DFT results

* La$_{3}$Ni$_{2}$N$_{3}$P$_{2}$ in I4/mmm, tetragonal: DFT-HSE06 unit-cell volume (20 atoms) 306.0 Å³
* TiNiRhPd in Pmmm, orthorhombic: DFT-r2SCAN unit-cell volume (Z = 1) 53.72 Å³
* W$_{2}$Ni$_{3}$Si in R-3m, rhombohedral: DFT-r2SCAN unit-cell volume (hexagonal axes, Z = 3) 216.2 Å³, volume per atom 12.01 Å³
* CaCuO2 in P21/m: DFT-PBEsol unit-cell volume 98.24 Å³, number of atoms in the cell 8
* ZrGe (zirconium monogermanide) in P6$_{3}$/mmc, hexagonal: TM unit-cell volume (4 atoms) 84.08 Å³, volume per atom 21.02 Å³
* Mg2HgZnTe4 in I-42m: r2SCAN+rVV10 unit-cell volume 519.4 Å³, number of formula units Z 2
* Pt$_{3}$Au$_{7}$ in Amm2, orthorhombic: DFT-PBEsol unit-cell volume 326.9 Å³, number of formula units Z 2
* YCO in C2/m: DFT-r2SCAN unit-cell volume 170.6 Å³, number of atoms in the cell 12
* CaSc4O6 in Cmcm: DFT-r2SCAN unit-cell volume (Z = 4) 510.4 Å³, volume per atom 11.60 Å³
* bct tin in I4/mmm, tetragonal: DFT-PBE unit-cell volume (2 atoms) 55.32 Å³
* CdBe4S4Se in R3m: DFT-PBEsol unit-cell volume (hexagonal axes) 493.1 Å³, number of formula units Z 3
* Mn3PdO8 in R-3m: r2SCAN+U+rVV10 unit-cell volume (hexagonal axes, 36 atoms) 385.9 Å³
* Ca$_{7}$MgMo$_{8}$O$_{32}$ in I-4, tetragonal: r2SCANh unit-cell volume 1212 Å³, number of formula units Z 2
* Cs$_{2}$KMnI$_{6}$ in P-3m1, trigonal: r2SCAN+U+rVV10 unit-cell volume 462.0 Å³, number of atoms in the cell 10, volume per atom 46.20 Å³
* Mo$_{3}$N$_{2}$ in R-3c, rhombohedral: HSE12 unit-cell volume (hexagonal axes) 330.6 Å³, number of atoms in the cell 30
* Zr$_{3}$PdCu$_{2}$Al$_{3}$ in P-62m, hexagonal: MACE-MPA-0 (machine-learned potential) unit-cell volume (Z = 1) 155.0 Å³
* Ba$_{2}$CaO$_{2}$Cl$_{2}$ in I4/mmm, tetragonal: DFT-r2SCAN unit-cell volume 316.7 Å³, number of formula units Z 2, volume per atom 22.62 Å³
* CaMn$_{2}$GeN$_{4}$ in P2$_{1}$/c, monoclinic: DFT-r2SCAN unit-cell volume (64 atoms) 743.0 Å³
* InGaP$_{2}$ in Pmn2$_{1}$, orthorhombic: DFT-PBEsol unit-cell volume 184.6 Å³, number of atoms in the cell 8, volume per atom 23.07 Å³
* Cd$_{3}$ZnS$_{4}$ in Amm2, orthorhombic: SevenNet-l3i5 (machine-learned potential) unit-cell volume (16 atoms) 393.3 Å³, volume per atom 24.58 Å³
* BaMgGe in P4/nmm, tetragonal: DFT-r2SCAN unit-cell volume 173.8 Å³, number of formula units Z 2, volume per atom 28.97 Å³
* Cs$_{2}$YInBr$_{6}$ in Fm-3m, cubic: r2SCAN+rVV10 unit-cell volume 1606 Å³, number of formula units Z 4
* ScLuO$_{3}$ in R-3c, rhombohedral: DFT-PBEsol unit-cell volume (hexagonal axes) 387.5 Å³, number of atoms in the cell 30, volume per atom 12.92 Å³
* AgGaO$_{2}$ (silver gallium oxide) in I-42d, tetragonal: DFT-PBEsol unit-cell volume 214.2 Å³, number of atoms in the cell 16